Compound  Space group  Theory  Remark  Result
BaCu2As2  I4/mmm  r2SCAN meta-GGA  -  magnetic moment 0.00 μB per formula unit
cubic scandium dodecaboride  -  r2SCAN meta-GGA  -  net magnetic moment 0.00 μB/formula unit
chalcopyrite manganese germanium diarsenide  -  r2SCAN meta-GGA  in its own antiferromagnetic order  total spin moment 0.00 μB per formula unit
Rb5Np2Cl12  P-1  r2SCAN+U  -  magnetic moment 7.00 μB per formula unit
CaCuAs  P63/mmc  r2SCAN+rVV10  -  total spin moment per formula unit 0.00 μB
Li5Cu2Ge2  P-3m1  r2SCAN+rVV10  -  total spin moment per formula unit 0.00 μB
Li6Zn3N4  P3m1  r2SCAN meta-GGA  -  net moment per formula unit 0.00 μB
FeCo6Rh  Amm2  r2SCAN meta-GGA  -  magnetic moment 15.0 μB per formula unit